ScRh3 (111) (Pm-3m) on SiO2 (10-10) (P3221)
functional: r2SCAN+rVV10
shortest distance across: 2.04 Å

FeSi (100) (P213) on In2O3 (100) (Ia-3)
functional: r2SCAN+rVV10
shortest distance across: 1.68 Å

Cs (110) (Im-3m) on NbP (001) (I41md), fit 3
functional: r2SCAN+rVV10
shortest distance across: 3.44 Å

P63/mmc Ti2AlN(0001) on Cmc21 Rb2S3(010)
functional: r2SCAN+rVV10
shortest distance across: 2.38 Å
interface dipole: 1.37 eV

Cmcm NiB(010) on P63/mmc InSe(0001)
functional: r2SCAN+rVV10
shortest distance across: 2.59 Å
interface dipole: 0.583 eV

MgAl2O4 (100) (Fd-3m) on SrTiO3 (110) (Pm-3m), fit 3
functional: r2SCAN+rVV10
shortest distance across: 1.75 Å

Cu2GeTe3 (101) (Imm2) on Cu2MgSiSe4 (110) (Pmn21)
functional: r2SCAN+rVV10
shortest distance across: 2.38 Å
interface dipole: 0.256 eV

RuAl (100) (Pm-3m) on Ba2SnO4 (001) (I4/mmm)
functional: r2SCAN+rVV10
shortest distance across: 2.19 Å
interface dipole: 3.09 eV